{"formula": "CaYAgSe₃", "sg": "P2₁/m", "xc": "r2SCAN+rVV10", "square root of the a-axis mean-square displacement of Y at 298 K [Å]": 0.093, "rms displacement of Y along the b axis at 298 K [Å]": 0.082, "square root of the c-axis mean-square displacement (MSD) of Y at 298 K [Å]": 0.099, "square root of the a-axis mean-square displacement of Se at 298 K [Å]": 0.102, "rms displacement of Se along the b axis at 298 K [Å]": 0.095, "square root of the c-axis mean-square displacement (MSD) of Se at 298 K [Å]": 0.100}
{"formula": "IrPt₄Pd₃", "sg": "C2/m", "case": "neutral Pd vacancy (next to 4 Pd and 8 Pt), 32-atom supercell", "xc": "mBEEF", "DOS near EF (about ±0.4 eV) [states/eV per atom]": 1.353}
{"formula": "Ti₃Si₄C₇", "sg": "R3m", "case": "at 3 GPa", "xc": "PBEsol", "onset of the high-absorption region (α ≥ 10/μm) [eV]": 1.244, "R at 589 nm [%]": 36.87, "RI at 589 nm": 3.874, "extinction coefficient at 589 nm": 0.890, "RI at 193 nm": 2.464, "extinction coefficient at 193 nm": 1.956}
{"formula": "ThCu₂Si₂", "sg": "I4/mmm", "xc": "r2SCAN", "intensity reflection coefficient at 450 nm [%]": 53, "intensity reflection coefficient at 550 nm [%]": 51, "intensity reflection coefficient at 633 nm [%]": 49, "intensity reflection coefficient at 650 nm [%]": 49}
{"formula": "YNi", "sg": "P63/mmc", "xc": "r2SCAN", "calculated density [g/cm³]": 5.937, "mean nearest-neighbour distance [Å]": 2.660, "lattice parameter a [Å]": 4.359, "cell parameter along the c axis [Å]": 5.017, "average nearest-neighbor distance at the 2-coordinate Ni site [Å]": 2.509}
{"formula": "GeAs2O7", "sg": "P-1", "xc": "r2SCAN", "average on-site force constant of Ge [N/m]": 422, "average on-site force constant of As [N/m]": 778, "average on-site force constant of O [N/m]": 305}
{"formula": "SrFeAl₁₁", "sg": "C2/m", "xc": "r2SCAN", "bulk modulus [GPa]": 77}
{"formula": "F-43m GaAs(100) on F-43m BeSe(100)", "xc": "r2SCAN+rVV10 with HSE06 band edges", "valence-band offset (GaAs minus BeSe) [eV]": 0.604, "conduction-band offset (GaAs minus BeSe) [eV]": -1.43}
{"formula": "KCuPuSe2S", "sg": "P21/m", "xc": "HSE06", "calculated E_gap [eV]": 0.0}
{"formula": "YMg2Ni9", "sg": "R-3m", "case": "(10-11) surface, ending in half a plane of Y over Ni", "xc": "r2SCAN", "WF [eV]": 3.5}
{"formula": "MnFeGe₂", "sg": "P2₁", "xc": "r2SCAN", "bulk modulus [GPa]": 95}
{"formula": "SrScPd", "sg": "P4/nmm", "xc": "r2SCAN", "absolute value of the nuclear quadrupole coupling constant of scandium [MHz]": 9.34, "highest Sc NQR frequency [MHz]": 2.00, "electric field gradient Vzz at Pd [×10²¹ V/m²]": -8.24, "electric field gradient asymmetry η at the palladium nucleus": 0.00, "absolute value of the nuclear quadrupole coupling constant of palladium [MHz]": 131, "highest Pd NQR frequency [MHz]": 39.4}